Computed values

Compound; Symmetry; Case; Method; Remark; r2SCAN energy of H₂O fragments coadsorbed on neighboring sites [eV]
Ti₄TaIr intermetallic; C2/m, #12; (010) face; DFT-r2SCAN; on (010), O next to Ti, H to Ir, Ta and Ti; -3.35
iron aluminum boride (FeAl₂B₂); P4/mbm, #127; (201) face; DFT-r2SCAN; on (201), O next to Al and Fe, H to B; -1.68
tantalum nitride (Ta₄N₅); I4/m, #87; (001) face; DFT-r2SCAN; on (001), O next to Ta, H to N; -1.29